We ran optB88-vdW on ordered Sn$_{0.5}$Ge$_{0.5}$O$_{2}$ in No. 88 and found that its unit-cell volume is 264.7 Å³ and its number of atoms in the cell is 24. We ran r²SCAN on ZnNi(BO3)2 in R-3 and found that its unit-cell volume (hexagonal axes) is 255.3 Å³ and its number of atoms in the cell is 30. When Rb$_{2}$CoCrS$_{4}$ in No. 5 is calculated with r²SCAN, the unit-cell volume is 426.9 Å³ and the number of formula units Z is 2. When Cs$_{2}$LiAlCl$_{6}$ in No. 225 is calculated with GGA-PBEsol, the unit-cell volume is 992.4 Å³ and the number of formula units Z is 4.